Calculated properties

Silicon incorporated on the nitrogen sublattice (Si_N) in monoclinic PtN2S2 [C2/m, no. 12] was studied in HSE06 hybrid DFT, where its transition level above valence band (+1/0) equals 1.95 eV, its transition level below conduction band (+1/0) equals 0.72 eV, its transition level above valence band (0/-1) equals 2.17 eV and its transition level below conduction band (0/-1) equals 0.50 eV.
Within HSE06 hybrid DFT, chlorine incorporated on the oxygen sublattice (Cl_O) in orthorhombic PtOF2 [Pca21, no. 29] (remark: further charges may be stable) is found to have a transition level above valence band (+1/0) of 1.62 eV and a transition level below conduction band (+1/0) of 0.79 eV.
Within r2SCAN with HSE06 band edges, chlorine incorporated on the fluorine sublattice (Cl_F) in monoclinic ZnAu2F8 [P21/c, no. 14] (4e site (0.44, 0.7, 0.28)) is found to have a transition level above valence band (+1/0) of 1.06 eV and a transition level below conduction band (+1/0) of 2.86 eV.
A defect pair of a native oxygen interstitial and germanium incorporated on the lanthanum sublattice (O_i–Ge_La) in hexagonal La2O3 [P-3m1, no. 164] was studied in HSE06 hybrid DFT (remark: the host may rearrange around Ge_La–O_i(-3); some electrons of Ge_La–O_i(-5) may be the host's own; the host may rearrange around Ge_La–O_i(-5)), where its transition level above valence band (-3/-5) equals 4.85 eV and its transition level below conduction band (-3/-5) equals 0.46 eV.
Within r2SCAN+rVV10 with HSE06 band edges, fluorine incorporated on the tellurium sublattice (F_Te) in tetragonal CsNaTe [P4/nmm, no. 129] is found to have a transition level above valence band (+1/0) of 2.10 eV and a transition level below conduction band (+1/0) of 0.80 eV.
Within r2SCAN with HSE06 band edges, chlorine incorporated on the oxygen sublattice (Cl_O) in orthorhombic WO3 [Pbcn, no. 60] (on the 8d position, fractional coordinates 0.22, 0.49, 0.01) (remark: further charges may be stable) is found to have a transition level above valence band (+1/0) of 2.88 eV and a transition level below conduction band (+1/0) of 0.00 eV.
Within HSE06 hybrid DFT, phosphorus incorporated on the selenium sublattice (P_Se) in rhombohedral BiSiSe3 [R-3, no. 148] is found to have a transition level above valence band (0/-1) of 0.02 eV and a transition level below conduction band (0/-1) of 1.28 eV.
Sulfur incorporated on the chlorine sublattice (S_Cl) in monoclinic RbZn(HSeO3)2Cl [P2/c, no. 13] was studied in r2SCAN with HSE06 band edges, where its transition level above valence band (+1/0) equals 0.64 eV, its transition level below conduction band (+1/0) equals 5.26 eV, its transition level above valence band (0/-1) equals 2.82 eV and its transition level below conduction band (0/-1) equals 3.08 eV.
Silver at an interstitial site (Ag_i) in diamond cubic Si was studied in DD-RSH-CAM, where its transition level above valence band (+1/0) equals 1.06 eV and its transition level below conduction band (+1/0) equals 0.03 eV.
Fluorine incorporated on the oxygen sublattice (F_O) in tetragonal SrTe3O8 [P42/m, no. 84] (Wyckoff position 8k (0.19, 0.59, 0.19)) was studied in HSE06 hybrid DFT, where its transition level above valence band (+1/-1) equals 2.42 eV and its transition level below conduction band (+1/-1) equals 1.30 eV.
Magnesium incorporated on the titanium sublattice (Mg_Ti) in anatase TiO2 was studied in r2SCAN meta-GGA, where its transition level above valence band (0/-2) equals 0.26 eV.
A defect pair of lithium incorporated on the gallium sublattice and beryllium incorporated on the gallium sublattice (Li_Ga–Be_Ga) in monoclinic Ga2O3 was studied in PBE0, where its transition level above valence band (0/-1) equals 1.63 eV, its transition level above valence band (-1/-2) equals 2.27 eV and its transition level above valence band (-2/-3) equals 2.69 eV.